DFT results

Q: What does r²SCAN give for ZrAuCu4 in F-43m?
A: The unit-cell volume (24 atoms) is 331.3 Å³ and the volume per atom is 13.80 Å³.

Task: estimate the HSE06+D3(BJ) result for ZrSnS4 (zirconium tin sulfide) in No. 10.
Answer: conventional cell volume 130.4 Å³, number of formula units Z 1 and volume per atom 21.74 Å³

Task: estimate the r²SCAN result for intermetallic La2PdIn2 in No. 12.
Answer: volume of the unit cell 580.9 Å³ and number of formula units Z 4

Q: What does PBE give for Pr2TiAlO6 in R-3?
A: The volume of the unit cell (hexagonal axes, 30 atoms) is 345.5 Å³.

Task: estimate the r²SCAN result for AlCu3LiO6Sb in No. 182.
Answer: unit cell volume 264.0 Å³ and number of atoms in the cell 24

Task: estimate the PBEsol result for CsAlTe2 (cesium aluminum telluride) in No. 15.
Answer: unit cell volume 631.7 Å³, number of atoms in the cell 16 and volume per atom 39.48 Å³

Q: What does SevenNet-l3i5 (machine-learned potential) give for intermetallic CuPtSn8 in No. 21?
A: The unit-cell volume (Z = 2) is 494.7 Å³.

Task: estimate the r²SCAN result for Sc3Ti5P8 (scandium titanium phosphide) in No. 166.
Answer: unit cell volume (hexagonal axes) 796.9 Å³ and number of atoms in the cell 48

Q: What does PBEsol give for Mg5S3Se2 in No. 160?
A: The volume of the unit cell (hexagonal axes) is 717.7 Å³ and the number of formula units Z is 3.

Task: estimate the r²SCANh result for monoclinic Cu2GeS3 in No. 9.
Answer: volume of the unit cell 438.2 Å³, number of formula units Z 4 and volume per atom 18.26 Å³

Q: What does r²SCAN give for SSeU in No. 189?
A: The unit-cell volume (9 atoms) is 199.2 Å³ and the volume per atom is 22.13 Å³.

Task: estimate the LDA result for ZrTiSe6 in Pm.
Answer: conventional cell volume 169.6 Å³ and number of formula units Z 1